DFT results

PdRhIrS4 (Imma) by r2SCAN -> unit cell volume 488.9 Å³, number of formula units Z 4
Ga4NP3 (P3m1) by MACE-MPA-0 (machine-learned potential) -> unit cell volume 148.6 Å³, number of atoms in the cell 8
Sc5Fe (C2/m) by r2SCAN -> unit cell volume (Z = 2) 262.1 Å³
NiSi2 (Fm-3m) by PBEsol -> unit cell volume 157.0 Å³, number of atoms in the cell 12, volume per atom 13.09 Å³
Li2MgPb (Fm-3m) by LDA -> unit cell volume 295.8 Å³, number of atoms in the cell 16
SnGeSi4 (I-4m2) by PET-OMAD-S (machine-learned potential) -> unit cell volume (Z = 2) 270.2 Å³, volume per atom 22.52 Å³
Ti2Mn3Ga (C2/m) by r2SCAN -> unit cell volume (12 atoms) 176.2 Å³
NaGaH3 (C2/m) by r2SCAN -> unit cell volume (Z = 4) 266.6 Å³
Co4Ni3 (Immm) by SevenNet-l3i5 (machine-learned potential) -> unit cell volume 151.1 Å³, number of atoms in the cell 14
ZnPb3Sn2Te6 (C2/m) by PBEsol -> unit cell volume (Z = 2) 738.9 Å³
Cu2ZnSiS2Se2 (Fmm2) by SevenNet-l3i5 (machine-learned potential) -> unit cell volume (Z = 4) 640.7 Å³
Pd2ZrPb3 (Fmm2) by HSE06 -> unit cell volume (Z = 4) 531.8 Å³
Li2Co5O10 (C2/m) by r2SCAN -> unit cell volume (Z = 2) 323.3 Å³
BaP (C2/m) by r²SCAN+rVV10 -> unit cell volume (8 atoms) 244.2 Å³
AlBNSb (P3m1) by r2SCAN -> unit cell volume (Z = 3) 180.4 Å³, volume per atom 15.03 Å³
Tl2SnTe2 (Cm) by r²SCAN+rVV10 -> unit cell volume (Z = 6) 996.6 Å³